{"compound": "6H-SiC", "space_group": "P63mc", "method": "r2SCAN meta-GGA", "Frohlich coupling strength for holes": 0.597, "stabilisation energy of the hole polaron [meV]": 73, "hole-polaron mass m_pol [mₑ]": 1.3, "average LO phonon energy [meV]": 121}
{"compound": "Zr2Ni2InBi", "space_group": "I-42d", "method": "r2SCAN meta-GGA", "Frohlich coupling strength for holes": 0.229, "stabilisation energy of the hole polaron [meV]": 6.9, "hole-polaron mass m_pol [mₑ]": 1.2, "average LO phonon energy [meV]": 30}
{"compound": "orthorhombic potassium tetrathiophosphate", "space_group": "Pnma, orthorhombic", "method": "r²SCAN+rVV10 and r²SCAN", "Frohlich coupling strength for holes": 4.73, "stabilisation energy of the hole polaron [meV]": 124, "hole-polaron mass m_pol [mₑ]": 5.8, "average LO phonon energy [meV]": 24}
{"compound": "triclinic Y2SiO7C", "space_group": "P-1, triclinic", "method": "r2SCAN meta-GGA", "Frohlich coupling strength for holes": 8.00, "average LO phonon energy [meV]": 65}
{"compound": "orthorhombic LiVO5Te", "space_group": "P212121, orthorhombic", "method": "r2SCAN meta-GGA", "Frohlich coupling strength for holes": 4.99, "stabilisation energy of the hole polaron [meV]": 303, "hole-polaron mass m_pol [mₑ]": 14, "average LO phonon energy [meV]": 56}
{"compound": "ferroelectric orthorhombic zirconia", "method": "r2SCAN meta-GGA", "Frohlich coupling strength for holes": 3.24, "stabilisation energy of the hole polaron [meV]": 266, "hole-polaron mass m_pol [mₑ]": 4.8, "average LO phonon energy [meV]": 79}
{"compound": "monoclinic RhInLa2O6", "space_group": "P21/c, monoclinic", "method": "r2SCAN meta-GGA", "Frohlich coupling strength for holes": 3.16, "stabilisation energy of the hole polaron [meV]": 175, "hole-polaron mass m_pol [mₑ]": 4.4, "average LO phonon energy [meV]": 53}
{"compound": "Sr4Te3S", "space_group": "P2/c", "method": "r²SCAN+rVV10 and r²SCAN", "Frohlich coupling strength for holes": 1.85, "stabilisation energy of the hole polaron [meV]": 44, "hole-polaron mass m_pol [mₑ]": 0.71, "average LO phonon energy [meV]": 23}
{"compound": "orthorhombic HfAg2S3", "space_group": "Cmce, orthorhombic", "method": "r2SCAN meta-GGA", "Frohlich coupling strength for holes": 1.15, "stabilisation energy of the hole polaron [meV]": 37, "hole-polaron mass m_pol [mₑ]": 0.77, "average LO phonon energy [meV]": 31}
{"compound": "hexagonal Ca3BO3P", "space_group": "P63/mmc, hexagonal", "method": "r2SCAN meta-GGA", "Frohlich coupling strength for holes": 4.45, "stabilisation energy of the hole polaron [meV]": 231, "average LO phonon energy [meV]": 49}
{"compound": "ν-neodymium orthoborate", "method": "r2SCAN meta-GGA", "Frohlich coupling strength for holes": 5.73, "average LO phonon energy [meV]": 58}